Simulation summary

We ran hybrid DFT (HSE06) on NaOCN [R3m, #160] and found that its cell volume (hexagonal axes, Z = 3) is 173.8 Å³.
We ran SCAN on BiSeI [Pnma, #62] and found that its cell volume (12 atoms) is 414.0 Å³.
We ran r2SCAN+rVV10 on SnCl2 [C2/m] and found that its cell volume (Z = 6) is 486.6 Å³.
We ran DFT (r2SCAN) on zinc-blende CdTe and found that its cell volume is 282.1 Å³, its number of atoms in the cell is 8 and its volume per atom is 35.26 Å³.
We ran rev-vdW-DF2 on Pb$_{3}$HgSe$_{2}$Te$_{2}$ [R$\bar{3}$m, #166] and found that its cell volume (hexagonal axes, 24 atoms) is 754.4 Å³.
We ran DFT (r2SCAN) on Pd$_{6}$SnTe$_{2}$ [I4mm, #107] and found that its cell volume (Z = 2) is 341.8 Å³ and its volume per atom is 18.99 Å³.
When TiCuAl2 [R3m] is calculated with hybrid DFT (HSE06), the cell volume (hexagonal axes) is 180.3 Å³ and the number of atoms in the cell is 12.
When RuIr$_{2}$ [Immm, #71] is calculated with DFT (r2SCAN), the cell volume (Z = 2) is 83.76 Å³ and the volume per atom is 13.96 Å³.
When RbZn$_{2}$I$_{5}$ [C2, #5] is calculated with hybrid DFT (HSE06), the cell volume (16 atoms) is 708.4 Å³.
When Bi$_{2}$SeS$_{2}$ [R$\bar{3}$m, #166] is calculated with rev-vdW-DF2, the cell volume (hexagonal axes) is 408.0 Å³, the number of atoms in the cell is 15 and the volume per atom is 27.20 Å³.
We ran DFT-LDA on thortveitite-type In$_{2}$Si$_{2}$O$_{7}$ and found that its cell volume (22 atoms) is 258.3 Å³.
When SnGeSi$_{6}$ [P$\bar{4}$2m, #111] is calculated with DFT-LDA, the cell volume is 171.6 Å³ and the number of formula units Z is 1.
When NiZrN$_{2}$ [R$\bar{3}$m, #166] is calculated with DFT (r2SCAN), the cell volume (hexagonal axes) is 127.6 Å³, the number of formula units Z is 3 and the volume per atom is 10.63 Å³.
We ran PBE0 on pseudobrookite-type Al$_{2}$TiO$_{5}$ and found that its cell volume is 323.2 Å³ and its number of formula units Z is 4.
When Rb$_{3}$As [P6$_{3}$/mmc, #194] is calculated with r2SCAN+rVV10, the cell volume (Z = 2) is 333.8 Å³.
When Y$_{4}$SiGeS$_{2}$ [Cmmm, #65] is calculated with DFT (PBEsol), the cell volume is 356.6 Å³, the number of atoms in the cell is 16 and the volume per atom is 22.28 Å³.